[r2SCAN] Al5Ni2Ru3 in #10: unit cell volume (Z = 1) = 127.1 Å³
[PET-OMat-S (machine-learned potential)] NbAs in Fm-3m: unit cell volume (Z = 4) = 148.0 Å³, volume per atom = 18.50 Å³
[PBEsol] GaCu3N in #221: unit cell volume (5 atoms) = 60.05 Å³
[r2SCAN] Sr2Bi2O2Te3 in C2/m: unit cell volume (18 atoms) = 515.3 Å³, volume per atom = 28.63 Å³
[PBEsol] SrTiO3 in I4/m: unit cell volume = 556.2 Å³, number of atoms in the cell = 40
[HSE06] Sn4Pt in #152: unit cell volume (Z = 3) = 360.2 Å³, volume per atom = 24.01 Å³
[revTPSS] YSAG (Al3Sc2Y3O12): unit cell volume = 1888 Å³, number of formula units Z = 8, volume per atom = 11.80 Å³
[MACE-MPA-0+D3(BJ) (machine-learned potential)] 27R-SiC in #160: unit cell volume (hexagonal axes) = 559.4 Å³, number of atoms in the cell = 54
[LDA] GaAlIr2 in #225: unit cell volume = 213.7 Å³, number of atoms in the cell = 16
[PET-OMat-S (machine-learned potential)] CaPdRuSiGe in C2221: unit cell volume = 357.4 Å³, number of atoms in the cell = 20
[PBEsol] zinc-blende GaN in #216: unit cell volume = 91.03 Å³, number of atoms in the cell = 8, volume per atom = 11.38 Å³
[PET-OMat-S (machine-learned potential)] Pt5Co2Ge3Si5 in #160: unit cell volume (hexagonal axes, 45 atoms) = 741.8 Å³
[rev-vdW-DF2] In3S2 in R-3m: unit cell volume (hexagonal axes, Z = 3) = 373.4 Å³, volume per atom = 24.89 Å³
[r2SCAN] Mn3Mo2Ge3 in #193: unit cell volume = 246.9 Å³, number of formula units Z = 2
[r2SCAN+rVV10] La7CaSi8Te24 in #146: unit cell volume (hexagonal axes) = 4252 Å³, number of formula units Z = 3
[MACE-MPA-0 (machine-learned potential)] Fe4As3PTe4 in #1: unit cell volume = 210.1 Å³, number of atoms in the cell = 12
[r2SCAN] Mg2MnWN4 in P21/m: unit cell volume (Z = 2) = 152.5 Å³
[r2SCAN] Rh7Sc5Pr4O24 in #14: unit cell volume (Z = 2) = 916.0 Å³
[MACE-MPA-0 (machine-learned potential)] Sn2In3Ni3 in #25: unit cell volume (Z = 1) = 166.5 Å³
[PBE+D3(BJ)] zinc-blende GaAs in #216: unit cell volume = 185.4 Å³, number of atoms in the cell = 8
[r2SCAN] Co6W7 in #166: unit cell volume (hexagonal axes) = 507.1 Å³, number of atoms in the cell = 39, volume per atom = 13.00 Å³
[r2SCAN] TiWO4 in C2/m: unit cell volume (24 atoms) = 256.8 Å³, volume per atom = 10.70 Å³
[r2SCAN] NiLi2P2 in #127: unit cell volume = 134.0 Å³, number of atoms in the cell = 10
[HSE06] Zn2Be2Se3Te in #160: unit cell volume (hexagonal axes) = 514.1 Å³, number of atoms in the cell = 24, volume per atom = 21.42 Å³
[r2SCAN] SnMg3N in #221: unit cell volume = 82.85 Å³, number of formula units Z = 1, volume per atom = 16.57 Å³
[PBE] MoSi2-type Ni2Ta: unit cell volume = 79.61 Å³, number of atoms in the cell = 6, volume per atom = 13.27 Å³
[HSE06] Fe3GeO4 in #121 (remark: not the ground state): unit cell volume (Z = 2) = 207.0 Å³
[PBE+U] VNa6KO6 in #166: unit cell volume (hexagonal axes, Z = 3) = 575.8 Å³
[r2SCAN] CuSeO3·2H2O in #19: unit cell volume (44 atoms) = 446.2 Å³
[r2SCAN+rVV10] MgH10As4O16 in P-1: unit cell volume (31 atoms) = 316.2 Å³, volume per atom = 10.20 Å³
[PBEsol] Pt3Ni5Ge3Si5 in Pm: unit cell volume = 216.5 Å³, number of formula units Z = 1
[r2SCAN] VCrGaC in P63mc: unit cell volume = 90.94 Å³, number of formula units Z = 2